PBEsol predicts that Y<sub>Sc</sub><sup>0</sup> in Y<sub>3</sub>Sc<sub>4</sub>InN<sub>8</sub> (Pmmm, No. 47) (32-atom cell) has a calculated largest spacing between adjacent energy levels near the Fermi level of 0.234 eV and a calculated energy separation between the highest filled and lowest empty states of 0.234 eV.
PBEsol predicts that KNaMg<sub>2</sub>F<sub>6</sub> (P4/mmm, No. 123) has a calculated largest spacing between adjacent energy levels near the Fermi level of 6.488 eV and a calculated energy separation between the highest filled and lowest empty states of 6.488 eV.